Simulation summary

Formula & Space group & Functional & Remark & Result \\
\hline
MnSn & P213 & DFT (LDA) & another spin order may be lower & magnetic moment 3.21 μB/formula unit \\
InO & I4/mmm & DFT-r2SCAN & - & magnetic moment 0.00 μB/formula unit \\
Ca4Nd4Cu3Al2O16 & Cmcm & DFT-r2SCAN & 4f moments left out & magnetic moment per formula unit 0.00 μB \\
KNaMnS$_3$ & Cmcm, orthorhombic & r2SCAN+rVV10 & - & total magnetic moment 3.0 μB per formula unit \\